Simulation summary

* ordered GaSb0.75As0.25 in No. 121, (102)-oriented surface: the study of adsorption in HSE06+D4 (starting from r2SCAN+rVV10's structures) ΔE_O* (HSE06+D4) 0.73 eV, ΔE_S* (HSE06+D4) -0.39 eV, ΔE_O* − ΔE_S* at the HSE06-D4 level 1.114 eV
* Ge3P4 in P-43m, (100) surface: the study of adsorption in HSE06+D4 (starting from r2SCAN's structures) ΔE_O* (HSE06+D4) 0.51 eV, ΔE_S* (HSE06+D4) -0.28 eV, ΔE_O* − ΔE_S* at the HSE06-D4 level 0.784 eV